Crystal	Space group	Functional	Result
Ga3In2N4Sb	No. 8	MACE-MPA-0 (machine-learned potential)	volume of the conventional unit cell (20 atoms) 319.3 Å³
HfTi2Ga4	Immm	SCAN+rVV10	volume of the conventional unit cell (Z = 2) 225.3 Å³; volume per atom 16.09 Å³